Simulation summary

At the rSCAN level, In2AsP (P4/mmm) ((1+1) SL) shows a DOS within ~0.4 eV of EF of 0.486 states/eV per atom. According to BEEF-vdW, AgGa6Sn (Cmmm) (Cmmm order) has a DOS within ~0.4 eV of EF of 0.374 states/eV per atom. At the DFT-LDA level, HfNbSe2Te2 (P3m1) shows a DOS within ~0.4 eV of EF of 0.469 states/eV per atom. According to r2SCAN meta-GGA, V substituting for W (next to 4 Ag, 4 Al and 4 Cu) in W2Ag2CuAl3 (P4mm) (1 in 8) has a DOS within ~0.4 eV of EF of 0.533 states/eV per atom, a spin polarization ratio near the Fermi energy of 0.12 %, a total magnetization of the cell of 2.382 Bohr magnetons and a largest atomic spin magnetic moment of 2.440 Bohr magnetons.